DFT results

Formula	Space group	Theory	Result
AsGa$_3$Sb$_2$	I-4m2	revPBE	conventional cell volume (Z = 2) 342.9 Å³; volume per atom 28.58 Å³
SiSn	P6$_3$mc	DFT-PBEsol	conventional cell volume 215.3 Å³; number of formula units Z 4
ZnSe (zinc selenide)	P6$_3$mc	MACE-MPA-0 (machine-learned potential)	conventional cell volume 380.2 Å³; number of formula units Z 8
Sc$_2$Se$_3$ (scandium selenide)	C2/m	DFT (LDA)	conventional cell volume 449.2 Å³; number of formula units Z 4
vuorelainenite (MnO$_4$V$_2$)	-	DFT (r2SCAN)	conventional cell volume 607.9 Å³; number of atoms in the cell 56; volume per atom 10.86 Å³
O$_6$Si$_2$Zr	C222	MACE-MPA-0 (machine-learned potential)	conventional cell volume (Z = 2) 315.0 Å³
Ca2AlGaN2	P4mm	DFT (LDA)	conventional cell volume 90.98 Å³; number of formula units Z 1; volume per atom 15.16 Å³
Ge2SeS	P21/m	r2SCAN+rVV10	conventional cell volume (8 atoms) 178.9 Å³
intermetallic Ag$_2$NiAu	Cmmm	PET-OMat-S (machine-learned potential)	conventional cell volume 127.6 Å³; number of formula units Z 2; volume per atom 15.95 Å³
intermetallic YNi$_4$SnAl$_2$	C2/m	DFT-PBEsol	conventional cell volume (Z = 2) 243.5 Å³
Ca$_3$CdF$_8$ (calcium cadmium fluoride)	Pm-3m	PBE+D3(BJ)	conventional cell volume 163.3 Å³; number of atoms in the cell 12
Ba$_4$GeTe$_2$	Pbam	r2SCAN+rVV10	conventional cell volume (14 atoms) 616.0 Å³; volume per atom 44.00 Å³
intermetallic AuCu$_2$Zn	I-4m2	optB86b-vdW	conventional cell volume (8 atoms) 109.8 Å³
high quartz (O$_2$Si)	-	PBE+D3	conventional cell volume (Z = 3) 125.1 Å³
B2 IrYb	-	DFT (r2SCAN)	conventional cell volume 37.84 Å³; number of atoms in the cell 2
Hf2SnSe6	P-3m1	r2SCAN+rVV10	conventional cell volume (9 atoms) 230.6 Å³
theta-NTa	-	DFT-PBE	conventional cell volume (Z = 1) 21.86 Å³
Ag$_2$CO$_3$	P1	r2SCAN+D4	conventional cell volume 226.4 Å³; number of formula units Z 3
Rb$_2$KCoH$_6$ (rubidium potassium cobalt hydride)	Fm-3m	DFT-PBEsol	conventional cell volume (40 atoms) 570.2 Å³
BaMn2F6	P-31m	hybrid DFT (HSE06)	conventional cell volume 151.6 Å³; number of formula units Z 1
Zr$_2$Ge (zirconium germanide)	P-62m	DFT (r2SCAN)	conventional cell volume (Z = 3) 183.1 Å³
Ba8Sb3AsBr4	R-3m	r2SCAN+rVV10	conventional cell volume (hexagonal axes) 1956 Å³; number of atoms in the cell 48
AuInGa$_4$Se$_8$ (gold indium gallium selenide)	P-42m	DFT (r2SCAN)	conventional cell volume (14 atoms) 356.3 Å³
Mg$_2$S$_2$SeZn	Cmc2$_1$	DFT (r2SCAN)	conventional cell volume (Z = 4) 544.0 Å³; volume per atom 22.67 Å³
Zr$_2$TiAgN (zirconium titanium silver nitride)	P4/mmm	DFT (r2SCAN)	conventional cell volume 83.05 Å³; number of atoms in the cell 5
KGdS$_2$ (potassium gadolinium sulfide)	R-3m	r2SCAN+rVV10	conventional cell volume (hexagonal axes) 312.7 Å³; number of formula units Z 3
Na$_3$S$_2$Se	P321	r2SCAN+rVV10	conventional cell volume (Z = 2) 274.7 Å³
WMoO$_6$ (tungsten molybdenum oxide)	Cmcm	SevenNet-l3i5 (machine-learned potential)	conventional cell volume 467.3 Å³; number of formula units Z 4; volume per atom 14.60 Å³
ordered Al$_{0.5}$Ga$_{0.5}$N	P3m1	SevenNet-0 (machine-learned potential)	conventional cell volume 44.65 Å³; number of atoms in the cell 4
W3MoSeS5Te2	Pm	r2SCAN+D3(BJ)	conventional cell volume 243.9 Å³; number of atoms in the cell 12
ReB$_4$ (rhenium boride)	P6$_3$/mmc	B3LYP	conventional cell volume 81.10 Å³; number of atoms in the cell 10
L12 Fe$_3$Pd	-	EAM (force field)	conventional cell volume (Z = 1) 50.71 Å³